## FeSi0.233Ti0.767 (Pm-3m, no. 221), random solid solution
r2SCAN meta-GGA results
mean nearest-neighbour Fe–Si distance: 2.48 Å
mean nearest-neighbour Fe–Ti distance: 2.51 Å

## Al0.75Ti0.25N (P63mc), random alloy
r2SCAN meta-GGA results
mean nearest-neighbour Al–N distance: 1.89 Å
mean nearest-neighbour Ti–N distance: 2.03 Å

## Ca0.65Sr0.35MoO4 (I4_1/a, no. 88), random solid solution
r2SCAN meta-GGA results
mean nearest-neighbour Ca–O distance: 2.48 Å
mean nearest-neighbour Sr–O distance: 2.56 Å

## Co21Ge1.5W0.5B6 (Fm-3m, no. 225), random solid solution
r2SCAN meta-GGA results
mean nearest-neighbour Co–Ge distance: 2.34 Å
mean nearest-neighbour Co–W distance: 2.39 Å

## Ga0.633Ru0.367As (F-43m), random alloy
r2SCAN meta-GGA results
mean nearest-neighbour Ga–As distance: 2.46 Å
mean nearest-neighbour Ru–As distance: 2.36 Å

## (Ga0.75Sc0.25)2O3 (C2/m, no. 12), random solid solution
r2SCAN meta-GGA results
mean nearest-neighbour Ga–O distance: 1.95 Å
mean nearest-neighbour Sc–O distance: 2.05 Å

## La3Ir0.125Nb0.875O7 (Cmcm, no. 63), random solid solution
r2SCAN meta-GGA results
mean nearest-neighbour Ir–O distance: 1.98 Å
mean nearest-neighbour Nb–O distance: 2.00 Å

## Bi2Fe3.5Al0.5O9 (Pbam, no. 55), random solid solution
r2SCAN+U results
mean nearest-neighbour Fe–O distance: 1.96 Å
mean nearest-neighbour Al–O distance: 1.86 Å

## Ge0.104Sn0.896Se (Pnma), random alloy
r2SCAN+rVV10 results
mean nearest-neighbour Ge–Se distance: 2.58 Å
mean nearest-neighbour Sn–Se distance: 2.77 Å

## AlGaP (Al fraction 0.754) (F-43m, no. 216), random solid solution
r2SCAN meta-GGA results
mean nearest-neighbour Al–P distance: 2.37 Å
mean nearest-neighbour Ga–P distance: 2.37 Å

## (Ag0.25Cu0.75)2CdGeS4 (Pmn2_1, no. 31), random solid solution
r2SCAN meta-GGA results
mean nearest-neighbour Ag–S distance: 2.51 Å
mean nearest-neighbour Cu–S distance: 2.31 Å

## Ge0.933Pt0.067Te (R3m, no. 160), random solid solution
r2SCAN+rVV10 results
mean nearest-neighbour Ge–Te distance: 3.00 Å
mean nearest-neighbour Pt–Te distance: 2.83 Å

## CdTeSe (Se fraction 0.371) (F-43m, no. 216), random solid solution
r2SCAN+rVV10 results
mean nearest-neighbour Cd–Te distance: 2.81 Å
mean nearest-neighbour Cd–Se distance: 2.66 Å

## Pt0.867Ag0.133S (P4_2/mmc, no. 131), random solid solution
r2SCAN meta-GGA results
mean nearest-neighbour Pt–S distance: 2.33 Å
mean nearest-neighbour Ag–S distance: 2.45 Å

## CaV0.375Ti0.625O3 (Pnma, no. 62), random solid solution
r2SCAN+U results
mean nearest-neighbour V–O distance: 1.94 Å
mean nearest-neighbour Ti–O distance: 1.96 Å

## Cu0.9Ag0.1GaTe2 (I-42d, no. 122), random solid solution
r2SCAN+rVV10 results
mean nearest-neighbour Cu–Te distance: 2.56 Å
mean nearest-neighbour Ag–Te distance: 2.72 Å

## Sn0.938Mn0.062S (Pnma), random alloy
r2SCAN+rVV10 results
mean nearest-neighbour Sn–S distance: 2.64 Å
mean nearest-neighbour Mn–S distance: 2.40 Å

## Nb0.722Ta0.278S3 (P2_1/m, no. 11), random solid solution
r2SCAN+rVV10 results
mean nearest-neighbour Nb–S distance: 2.55 Å
mean nearest-neighbour Ta–S distance: 2.54 Å

## In0.927La0.073P (F-43m, no. 216), random solid solution
r2SCAN+rVV10 results
mean nearest-neighbour In–P distance: 2.56 Å
mean nearest-neighbour La–P distance: 2.85 Å